crystal & symmetry & method & remark & result \\
\hline
Hf$_4$BSe$_5$ & C2/m & DFT (r2SCAN) & - & optical dielectric constant (real part, 633 nm) 6.6; absorptive part ε$_2$ of the complex permittivity for 633 nm light 11 \\
C32H24Br4N8O10Zn & P-1 & r2SCAN+rVV10 & - & electron density-of-states effective mass 6.6 m_e; effective density of states for electrons at T = 300 K 4.2e+20 per cm³; splitting between the lowest and second-lowest conduction bands 0.07 eV; effective mass of holes 3.7 m_e; m$_h$* (DOS) 7.3 m_e; N$_V$ (300 K) 4.9e+20 per cm³ \\
R-3m KPrTe$_2$ (10-14) contacted by Fm-3m titanium nitride (100) & - & r2SCAN+rVV10 with HSE06 band edges & this method failed a lab check: a barrier's change between two metals on one substrate; 4f levels left out & n-type barrier height 0.269 eV; p-type barrier height 1.33 eV \\
V$_4$Al$_2$O$_{13}$ & C2/m & r2SCAN+U & - & magnetic moment 0.00 μ_B/atom \\